formula & space group & case & functional & cell volume per atom [A^3/atom] \\
\hline
orthorhombic MgPt$_{5}$ & Cmmm, no. 65 & -0.75% strain applied along the [100] axis & EAM (force field) & 15.4 \\
trigonal BaCrV$_{2}$O$_{8}$ & P$\bar{3}$m1, no. 164 & - & PBEsol & 14.9 \\
orthorhombic Mn$_{3}$Sn$_{2}$ & Pnma, no. 62 & - & r2SCAN & 18.6 \\
InSn & P4/mmm & 3 + 3 superlattice & r2SCAN & 27.1 \\